Within r²SCAN+rVV10, CuGaGeP3 (P1) is found to have a unit cell volume of 896.6 Å³ and a number of atoms in the cell of 48. Within DFT (PBEsol), ordered Zr0.25Ti0.75N (R-3m) is found to have a unit cell volume (hexagonal axes, 24 atoms) of 238.3 Å³. NiGe3P4 (I-42m) was studied in r²SCAN+rVV10, where its conventional cell volume equals 298.6 Å³ and its number of atoms in the cell equals 16. Within r²SCAN+D3(BJ), CuAgAl2C2O2Cl8 (P1) is found to have a volume of the conventional unit cell of 378.3 Å³ and a number of atoms in the cell of 16. Within DFT (PBEsol), YRuSi (P4/nmm) is found to have a unit cell volume (Z = 2) of 112.4 Å³. Mg2CuO3 (Immm) was studied in DFT (PBE), where its unit-cell volume (12 atoms) equals 127.5 Å³. Within optB88-vdW, RbPb2Br5 (I4/mcm) is found to have a volume of the conventional unit cell of 1034 Å³ and a number of formula units Z of 4. La3Ni3Al (Cmcm) was studied in r2SCAN meta-GGA, where its unit cell volume equals 602.0 Å³ and its number of formula units Z equals 4. Within WC, Ni2CuAl (I4/mmm) is found to have a volume of the unit cell of 89.70 Å³ and a number of formula units Z of 2. Within r2SCAN meta-GGA, LaNi5H4 (P3m1) is found to have a unit cell volume of 96.00 Å³ and a number of atoms in the cell of 10. YNi4Ga8 (I4/mmm) was studied in r2SCAN meta-GGA, where its volume of the unit cell (Z = 2) equals 368.7 Å³. CsNaTe (P4/nmm) was studied in DFT (PBE), where its cell volume equals 248.6 Å³ and its number of formula units Z equals 2. LiFePb2O6 (R3) was studied in r2SCAN meta-GGA, where its unit cell volume (hexagonal axes, 30 atoms) equals 343.2 Å³ and its volume per atom equals 11.44 Å³. Ra3USe7 (Imm2) was studied in r²SCAN+rVV10, where its unit cell volume equals 715.2 Å³ and its number of atoms in the cell equals 22. Within r2SCAN meta-GGA, Ag2HgSI2 (C222_1) is found to have a cell volume (24 atoms) of 750.0 Å³ and a volume per atom of 31.25 Å³. In5Ga2As7 (R3m) was studied in PET-OMAD-S (machine-learned potential), where its unit-cell volume (hexagonal axes, Z = 3) equals 1122 Å³ and its volume per atom equals 26.71 Å³. Hf3PdC (Cmcm) was studied in r2SCAN meta-GGA, where its conventional cell volume equals 338.8 Å³, its number of formula units Z equals 4 and its volume per atom equals 16.94 Å³. Ga2PAs (Pmn2_1) was studied in GFN1-xTB (tight binding), where its cell volume equals 185.6 Å³ and its number of formula units Z equals 2. Within r2SCAN meta-GGA, Ni3Sn (P6_3/mmc) is found to have a cell volume V of 100.3 Å³ and a number of atoms in the cell of 8. Ti4Ta3MoC6 (P1) was studied in HSE06 hybrid DFT, where its cell volume (Z = 1) equals 164.5 Å³ and its volume per atom equals 11.75 Å³. Within r2SCAN meta-GGA, Rh6GeAs3 (P-6m2) is found to have a conventional cell volume of 163.2 Å³ and a number of formula units Z of 1. Within Stillinger-Weber (force field), Cd2HgZnSe3S (Pmm2) is found to have a unit cell volume (8 atoms) of 205.5 Å³. Within r2SCAN meta-GGA, Ni(CN)2 (Fmm2) is found to have a volume of the conventional unit cell (20 atoms) of 325.2 Å³. Within SevenNet-0 (machine-learned potential), Lu2ZrTaN4 (P2/m) is found to have a volume of the unit cell (8 atoms) of 97.59 Å³.